First-principles data

When InPaO3 in R3m (without spin polarization) is calculated with r2SCAN, the enthalpy of formation is -2.8 eV atom⁻¹.
We ran PET-OMat-S (machine-learned potential) on Fe4PtPd2Ni3 in P4mm and found that its enthalpy of formation is 0.0 eV atom⁻¹.